orthorhombic Co7Ni5 [#25] was studied in r2SCAN + spin-orbit coupling, where its magnetocrystalline energy equals 0.022 meV per magnetic atom, its hardness parameter κ equals 0.43, its theoretical (BH)_max equals 423 kJ/m³ and its net spin magnetization equals 1.51 T. triclinic CaCr2F12 [#2] was studied in r2SCAN + spin-orbit coupling, where its magnetocrystalline energy equals 0.035 meV per magnetic atom and its net spin magnetization equals 0.12 T.